{"formula": "Nb6FePd", "sg": "I4/mmm, #139", "xc": "DFT (r2SCAN)", "highest spin moment in any atom-centred sphere [μB]": 2.55}
{"formula": "V5W2Mo5", "sg": "C2/m, #12", "xc": "DFT (r2SCAN)", "G [GPa]": 87.4, "elastic modulus (E) [GPa]": 235, "transverse contraction ratio": 0.34, "mass density [g/cm³]": 10.4, "hydrostatic bulk modulus [GPa]": 248, "universal anisotropy factor AU": 0.61}
{"formula": "Cu3NbO4", "sg": "P1", "xc": "DFT (r2SCAN)", "volume [Å3/atom]": 13.2}
{"formula": "crystalline Nb3MoN4 gate on a-ZrO2, interfacial oxygen 7 nm⁻²", "xc": "r²SCAN with HSE06 band edges", "remark": "a learned potential made the glass; doubtful", "hole injection barrier [eV]": 2.853}
{"formula": "Sr3AgSbO6", "sg": "R-3c, #167", "xc": "DFT (r2SCAN)", "1D u_rms(Ag) at 298 K [Å]": 0.131, "1D u_rms(Sr) at 298 K [Å]": 0.083, "1D u_rms(Sb) at 298 K [Å]": 0.061, "1D u_rms(O) at 298 K [Å]": 0.091}
{"formula": "LaVOSe2", "sg": "C2/m, #12", "xc": "hybrid DFT (HSE06)", "minimum electron effective mass m*e,min over all directions [m_0]": 1.5, "electron effective mass along the heaviest direction [m_0]": 39, "n-type DOS effective mass [m_0]": 4.3, "CB effective density of states at 300 K [per cm³]": 2.2e+20, "effective hole mass [m_0]": 0.37, "hole effective mass along the lightest direction [m_0]": 0.23}
{"formula": "PbTaF7", "sg": "P21/m", "xc": "DFT (r2SCAN)", "effective mass of holes at an angle of 4° to [10−1] [m_0]": 1.5, "effective mass of holes at an angle of 23° to [101] [m_0]": 3.8, "hole eff. mass (b direction) [m_0]": 5.8}
{"formula": "ScPd5B", "sg": "P4/mmm, #123", "xc": "DFT (r2SCAN)", "mean net atomic charge of Sc from Bader analysis [e]": 1.65, "mean net atomic charge of Pd from Bader analysis [e]": -0.34, "mean net atomic charge of B from Bader analysis [e]": 0.07}
{"formula": "Rb2PbUSe4", "sg": "P2/m", "xc": "r²SCAN+rVV10", "absolute value of the spin moment μS at the U site (SOC included) [μB]": 1.89}
{"formula": "(010) FeSeS surface", "sg": "P21/c, #14", "case": "film thickness 8.3 Å", "xc": "hybrid DFT (HSE06)", "surface energy per unit area [J/m2]": 1.11}
{"formula": "LaScAl2", "sg": "P4/mmm, #123", "xc": "BEEF-vdW", "heat of formation [eV/atom]": -0.40}
{"formula": "Ba9S2Br14", "sg": "P-3, #147", "xc": "r²SCAN+rVV10", "heat of formation [eV/atom]": -2.48}
{"formula": "Rb6I5Br", "sg": "C2/m, #12", "xc": "r²SCAN+rVV10", "VB1–VB2 splitting [eV]": 0.00}
{"formula": "C18H4I4N4S4", "sg": "P-1, #2", "case": "under an applied pressure of 2 GPa", "xc": "rVV10", "calculated band-gap energy [eV]": 1.24}
{"formula": "I-42d CuGaSe2(101) on Fm-3m GeTe(110)", "xc": "r²SCAN+rVV10 with HSE06 band edges", "Ev(CuGaSe2) - Ev(GeTe) [eV]": -0.97, "Ec(CuGaSe2) - Ec(GeTe) [eV]": 0.11}
{"formula": "RbLuMgTe3", "sg": "P21/m, #11", "xc": "r²SCAN+rVV10", "band center ε_5s − E_VBM of occupied Te states [eV]": -10.27, "occupation n_5p per Te atom": 4.9, "band center ε_5p − E_VBM of occupied Te states [eV]": -1.80}
{"formula": "(001) AgCrF4 surface", "sg": "P21/c, #14", "case": "F termination above F and AgCr", "xc": "r²SCAN+U", "site-projected magnetic moment of the outermost Cr atoms [μB]": 2.31}
{"formula": "C10H18Cl2O2", "sg": "P21, #4", "xc": "r²SCAN+rVV10", "VB1–VB2 splitting [eV]": 0.00}
{"formula": "AsI", "sg": "C2/m, #12", "xc": "r²SCAN+rVV10", "n-type DOS effective mass [m_0]": 0.45, "CB effective density of states at 300 K [per cm³]": 7.5e+18, "energy separation to the next conduction band [eV]": 0.52, "effective hole mass [m_0]": 0.68, "valence-band density-of-states effective mass [m_0]": 0.91, "effective valence band density of states (300 K) [per cm³]": 2.2e+19}
{"formula": "(101) ordered AgCd0.5Zn0.5 surface", "sg": "P4/mmm, #123", "xc": "DFT (r2SCAN)", "surface energy per unit area [J/m2]": 0.96}
{"formula": "Ag3I2Cl", "sg": "P3m1, #156", "xc": "r²SCAN+rVV10", "occupation n_4d per Ag atom": 9.9, "band center ε_4d − E_VBM of occupied Ag states [eV]": -2.96, "occupation n_5p per I atom": 5.5, "band center ε_5p − E_VBM of occupied I states [eV]": -2.66, "occupation n_3p per Cl atom": 5.6, "band center ε_3p − E_VBM of occupied Cl states [eV]": -3.77}
{"formula": "C11H9ClN4O4", "sg": "P-1, #2", "xc": "r²SCAN+rVV10", "occupation n_2p per N atom": 3.2, "band center ε_2p − E_VBM of occupied N states [eV]": -5.44, "occupation n_3p per Cl atom": 5.0, "band center ε_3p − E_VBM of occupied Cl states [eV]": -2.85}
{"formula": "Ca3Al2N4", "sg": "C2/c", "case": "interstitial Al, in the growth that favours it most", "xc": "r²SCAN with HSE06 band edges", "formation energy at the VBM for charge state +3 [eV]": -2.38, "formation energy at the VBM for charge state 0 [eV]": 7.22, "formation energy at the VBM for charge state -1 [eV]": 10.93}
{"formula": "La2Re3B7", "sg": "Pcca, #54", "xc": "DFT (r2SCAN)", "L* value": 76, "a* value": 2, "CIELAB b*": 2, "metric chroma C*ab": 3}